Simulation summary

Q: What does PBEsol give for Sc₄Ag₃Zn in P4/mmm?
A: The unit cell volume is 152.0 Å³, the number of atoms in the cell is 8 and the volume per atom is 19.00 Å³.

Task: estimate the r²SCAN0 result for Mg2Pb in Fm-3m.
Answer: unit cell volume (Z = 4) 313.3 Å³